Calculated properties

* orthorhombic ordered CdBr₀.₅Cl₁.₅ [Fmm2]: SevenNet-l3i5+D3(BJ) (machine-learned potential) conventional cell volume (24 atoms) 715.2 Å³
* cubic NiTi₃ [Pm3̄n]: HISS conventional cell volume 117.4 Å³, number of atoms in the cell 8
* rhombohedral AgINiP [R3m]: DFT-PBEsol conventional cell volume (hexagonal axes, Z = 3) 239.1 Å³
* CsCl-type LuMg: PET-MAD-S 1.6 (machine-learned potential) conventional cell volume (2 atoms) 50.98 Å³, volume per atom 25.49 Å³
* delta-titanium hydride [Fm3̄m]: DFT-PBE conventional cell volume (Z = 4) 86.60 Å³
* monoclinic Ba₄Bi₅PbSn [Pm]: PET-OMat-S (machine-learned potential) conventional cell volume 435.2 Å³, number of atoms in the cell 11
* tetragonal O₄PtV [I4₁md]: MACE-MPA-0 (machine-learned potential) (remark: not the ground state) conventional cell volume 260.0 Å³, number of atoms in the cell 24
* cubic AlNi₄Re₂₄ [I4̄3m]: DFT-PBE conventional cell volume 868.8 Å³, number of formula units Z 2